DFT results

Compound, Symmetry, Method, Result
Sc2HgIn, "Fm-3m, #225", r2SCAN, unit cell volume (Z = 4) 351.5 Å³; volume per atom 21.97 Å³
AgSn, "Pm-3m, #221", PBEsol, unit cell volume (Z = 1) 42.53 Å³
NbWCuAl3, R3m, HSE06, "unit cell volume (hexagonal axes, Z = 3) 259.1 Å³"
Sr2BiTaO6, R-3, SevenNet-0 (machine-learned potential), unit cell volume (hexagonal axes) 457.4 Å³; number of atoms in the cell 30; volume per atom 15.25 Å³
AsNbO4, P-1, HSE06+D3, unit cell volume 166.4 Å³; number of atoms in the cell 12
AgCu2Al4, "Cmmm, #65", PET-OMat-S (machine-learned potential), unit cell volume 218.3 Å³; number of atoms in the cell 14
BNbO4, "I4_1/amd, #141", PBEsol, unit cell volume (Z = 4) 212.0 Å³; volume per atom 8.832 Å³
TaMoCo4ZnGa, "P4/mmm, #123", r2SCAN, unit cell volume 101.0 Å³; number of formula units Z 1